Computed values

PET-OMat-S (machine-learned potential) predicts that CuPt-ordered Ga₂AsSb (R3m) has a cell volume (hexagonal axes) of 322.9 Å³, a number of formula units Z of 3 and a volume per atom of 26.91 Å³.